Calculated properties

crystal  symmetry  system  method  defect formation energy [eV]
Ta2NbC3  P-3m1  neutral C vacancy (next to 6 Ta), 24-atom cell, from the pure elements  SevenNet-0 (machine-learned potential)  0.7
In$_2$GeSiO$_7$  Cm  neutral H at an interstitial site, 33-atom cell, from the pure elements  DFT (PBEsol)  0.7